Computed values

We ran rVV10 on Hf2PtSe6 (space group P-3m1) and found that its cell volume per atom is 24.7 Å^3/atom. We ran DFT (r2SCAN) on In2NSc6 (space group Fm-3m) and found that its cell volume per atom is 20.3 Å^3/atom. When O12P2SeZr2 (space group Cc) is calculated with DFT (r2SCAN), the cell volume per atom is 15.8 Å^3/atom. When SnGe3 (space group R-3m) (+2% uniaxial strain along [11-20]) is calculated with hybrid DFT (HSE06), the cell volume per atom is 26.2 Å^3/atom. When Ge3Se2Te (space group P-3m1) is calculated with r2SCAN+rVV10, the cell volume per atom is 25.6 Å^3/atom. When LiO4PbSc (space group Imma) is calculated with DFT (r2SCAN), the cell volume per atom is 13.1 Å^3/atom. When Br4Cl2NaRbTe (space group C2) is calculated with hybrid DFT (HSE06), the cell volume per atom is 38.0 Å^3/atom. When Ir3Mo3Rh2 (space group Immm) is calculated with DFT (r2SCAN), the cell volume per atom is 14.5 Å^3/atom.